DFT results

La₂Zn₂Si₃ (Cmcm) was studied in r2SCAN, where its unit cell volume (Z = 4) equals 576.0 Å³.

HfIr (Cmmm) was studied in PET-OMat-S (machine-learned potential), where its unit cell volume equals 140.6 Å³, its number of formula units Z equals 4 and its volume per atom equals 17.57 Å³.

MgIn2Se4 (I-42m) was studied in r2SCAN, where its unit cell volume equals 401.8 Å³, its number of atoms in the cell equals 14 and its volume per atom equals 28.70 Å³.

Within PBE, TiMn₂Pt (F4̄3m) is found to have a unit cell volume (Z = 4) of 222.6 Å³.

Within LDA, Ti₄CN (I4̄m2) is found to have a unit cell volume of 148.5 Å³ and a number of formula units Z of 2.

Within rVV10, Al₄TeSe₃At₄ (P1) is found to have a unit cell volume of 417.8 Å³, a number of formula units Z of 1 and a volume per atom of 34.82 Å³.

Within r²SCAN+rVV10, ZrP2O6S (I-42d) is found to have a unit cell volume of 640.4 Å³ and a number of atoms in the cell of 40.

Within PET-OMat-S (machine-learned potential), LiAgGeS₃ (P2₁) is found to have a unit cell volume (12 atoms) of 262.0 Å³ and a volume per atom of 21.83 Å³.

Within r2SCAN, Mg2ZnCrN4 (I-42m) is found to have a unit cell volume (Z = 2) of 187.5 Å³.

Within GFN1-xTB (tight binding), Sn₅Si₉ (Imm2) is found to have a unit cell volume of 715.8 Å³ and a number of formula units Z of 2.

CuAuCl₄ (P2/c) was studied in r²SCAN+D4, where its unit cell volume equals 286.4 Å³, its number of atoms in the cell equals 12 and its volume per atom equals 23.87 Å³.

Within PET-OMat-S (machine-learned potential), Al₂W₃ (C2/m) is found to have a unit cell volume of 156.6 Å³ and a number of formula units Z of 2.

B20 CoSi (P2₁3) was studied in PBEsol, where its unit cell volume equals 84.19 Å³, its number of atoms in the cell equals 8 and its volume per atom equals 10.52 Å³.

Within PBEsol, Au₁₀CdSn (C2) is found to have a unit cell volume of 427.1 Å³ and a number of formula units Z of 2.

ScGa₁₁Ge₆O₃₀ (P1) was studied in r2SCAN, where its unit cell volume equals 535.4 Å³, its number of atoms in the cell equals 48 and its volume per atom equals 11.15 Å³.

Within MACE-MPA-0 (machine-learned potential), HfTiNS (R3m) is found to have a unit cell volume (hexagonal axes, Z = 3) of 159.1 Å³.

Within rev-vdW-DF2, Ge2Ga2S5 (P-3m1) is found to have a unit cell volume of 173.8 Å³, a number of atoms in the cell of 9 and a volume per atom of 19.31 Å³.

Within r2SCAN, Na₁₀CuAgAs₄ (P2/m) is found to have a unit cell volume (Z = 1) of 366.1 Å³.

Within MACE-MPA-0 (machine-learned potential), MgSiO₃ (R32) is found to have a unit cell volume (hexagonal axes) of 267.8 Å³ and a number of formula units Z of 6.

Within HSE06, delafossite CuGaO₂ (R3̄m) is found to have a unit cell volume (hexagonal axes, Z = 3) of 132.5 Å³.

Within PET-OMat-S (machine-learned potential), InFeIr₂ (Fm3̄m) is found to have a unit cell volume (16 atoms) of 248.5 Å³.

CsNiIrF₆ (Imma) was studied in r²SCAN+U, where its unit cell volume (36 atoms) equals 563.0 Å³ and its volume per atom equals 15.64 Å³.

monoclinic SiAs was studied in r²SCAN+rVV10, where its unit cell volume (Z = 12) equals 548.9 Å³.

Within r2SCAN, Y₅Pt₂In₄ (Pbam) is found to have a unit cell volume (Z = 2) of 536.8 Å³.

Within r2SCAN, Ti₄WC₄N (C2/m) is found to have a unit cell volume (20 atoms) of 200.0 Å³ and a volume per atom of 10.00 Å³.

Within r2SCAN, LaC2 (I4/mcm) is found to have a unit cell volume of 194.6 Å³ and a number of atoms in the cell of 12.

Within r2SCAN, LiBa₃Zn₅ (Fdd2) is found to have a unit cell volume (72 atoms) of 2115 Å³ and a volume per atom of 29.37 Å³.

Ba₃Y₂Ge₃O₁₂ (Ia3̄d) was studied in r2SCAN, where its unit cell volume equals 2446 Å³, its number of atoms in the cell equals 160 and its volume per atom equals 15.29 Å³.

PbVO₂H (P4/mmm) was studied in SevenNet-l3i5 (machine-learned potential) (remark: doubtful: it relaxed to a cell whose proportions differ from the given one's by over 8%), where its unit cell volume (5 atoms) equals 62.34 Å³.

Within HSE06+D3, Ca₃Sn₂GeTe₆ (P3̄m1) is found to have a unit cell volume (Z = 1) of 359.2 Å³ and a volume per atom of 29.93 Å³.

Within r²SCAN+rVV10, Y₆Sb₂Te₃Se (C2/m) is found to have a unit cell volume (24 atoms) of 679.7 Å³ and a volume per atom of 28.32 Å³.

ScCrFeCoO₆ (R3) was studied in r2SCAN, where its unit cell volume (hexagonal axes) equals 297.0 Å³, its number of atoms in the cell equals 30 and its volume per atom equals 9.900 Å³.